Simulation summary

PBE predicts that cubic CsF3Pb has a cell volume V (Z = 1) of 117.7 Å³.
r2SCAN gives AgLaO4Ti in P4/nmm a cell volume V (Z = 2) of 186.9 Å³ and a volume per atom of 13.35 Å³.